Computed values

crystal & symmetry & case & method & remark & result \\
\hline
monoclinic hafnia & P21/c, monoclinic & Sr-Al pair (Sr_{Hf}–Al_{Hf}) & HSE06 & the host may rearrange around Al_Hf–Sr_Hf(+1); a lower state of Al_Hf–Sr_Hf(+1) may be missing; the host may rearrange around Sr_Hf(+1) & E_bind for Al_{Hf} (q = 0) + Sr_{Hf} (q = +1) → (Al_{Hf}-Sr_{Hf}) (q = +1) (positive means attraction) 1.30 eV \\
2H-aluminum nitride & - & Zr-Be pair (Zr_{Al}–Be_{Al}) & r2SCAN & - & E_bind for Be_{Al} (q = 0) + Zr_{Al} (q = +1) → (Be_{Al}-Zr_{Al}) (q = +1) (positive means attraction) 0.20 eV; E_bind for Be_{Al} (q = -1) + Zr_{Al} (q = +1) → (Be_{Al}-Zr_{Al}) (q = 0) (positive means attraction) 0.76 eV; E_bind for Be_{Al} (q = -1) + Zr_{Al} (q = 0) → (Be_{Al}-Zr_{Al}) (q = -1) (positive means attraction) 0.33 eV \\